## YRuRhSi2 (#119)
DFT-r2SCAN results
yttrium 4d density of states at the Fermi energy per eV per yttrium atom: 0.49
ruthenium 4d density of states at the Fermi energy per eV per ruthenium atom: 0.37
rhodium 4d density of states at the Fermi energy per eV per rhodium atom: 0.21
silicon 3p density of states at the Fermi energy per eV per silicon atom: 0.14